Simulation summary

Calculations on orthorhombic RbEuI$_{3}$ in Cmcm, no. 63 with r2SCAN+rVV10 yield a constant-volume heat capacity (Cv, 50 K) of 90.5 J/(mol K), a constant-volume heat capacity (Cv, 100 K) of 114.0 J/(mol K), a constant-volume heat capacity (Cv, 200 K) of 122.0 J/(mol K), a constant-volume heat capacity (Cv, 298 K) of 123.5 J/(mol K), a constant-volume heat capacity (Cv, 600 K) of 124.5 J/(mol K) and a constant-volume heat capacity (Cv, 1000 K) of 124.5 J/(mol K).

Calculations on silicon barium boron oxynitride glass (Ba/(Si+Ba+B) = 0.27, B/(Si+Ba+B) = 0.16, N/(N+O) = 0.55) with r2SCAN+rVV10 (remark: a learned potential made the glass) yield a vibrational entropy S$_{vib}$ at 300 K of 1.98 k_B per atom and a zero-point energy of 97.4 meV per atom.